Calculated properties

Calculations on Ca3LuSb3 (space group R3c, #161) with r2SCAN with spin-orbit coupling yield a Δ_SO (r2SCAN+SOC) of 0.623 eV, a VB-edge spin splitting Δ_v from r2SCAN of 0.000 meV, an α_R (VBM, r2SCAN) of 0.02 eV Å, a r2SCAN spin splitting at the conduction band minimum of 0.000 meV and a valence-band-edge valley splitting calculated with r²SCAN of 0.000 meV.

With r2SCAN with spin-orbit coupling, we obtain for RbPd2Se3 (space group P-3m1, #164) a Δ_SO (r2SCAN+SOC) of 0.154 eV, a VB-edge spin splitting Δ_v from r2SCAN of 0.000 meV, an α_R (VBM, r2SCAN) of 0.00 eV Å, a r2SCAN spin splitting at the conduction band minimum of 0.000 meV and a r2SCAN Rashba coefficient α_R at the CBM of 0.00 eV Å.